DFT results

- SnIn6Ca (P4/mmm), neutral indium vacancy defect (site 1 of 2), 32-site supercell: r²SCAN near-Fermi-level density of states (DOS, window half-width ≈ 0.4 eV) 0.427 states/eV per atom
- WNbC2 (Pmm2), SL with (m, n) = (1, 1): SCAN near-Fermi-level density of states (DOS, window half-width ≈ 0.4 eV) 0.556 states/eV per atom
- InAuSr (P-1): HISS near-Fermi-level density of states (DOS, window half-width ≈ 0.4 eV) 0.425 states/eV per atom
- Au5Fe (C2/m): SCAN+rVV10 near-Fermi-level density of states (DOS, window half-width ≈ 0.4 eV) 0.475 states/eV per atom, near-E_F spin polarization -41.79 %, largest on-site spin moment 3.292 Bohr magnetons